Computed values

Task: estimate the DFT (PBEsol) result for YRh (P6_3/mmc, no. 194).
Answer: in-plane ρλ product 19.05 10⁻¹⁶ Ω m² and ρ0λ along c 20.54 10⁻¹⁶ Ω m²